Q: What does HSE06 give for a vacancy–S defect pair (V_O–S_O) in monoclinic Ga2O3?
A: The net spin moment (charge +4) is 0 μB, the net spin moment (charge +2) is 0 μB and the net spin moment (charge 0) is 0 μB.

Task: estimate the r2SCAN result for AcSF (space group P4/nmm).
Answer: mean electron mass 0.44 m_e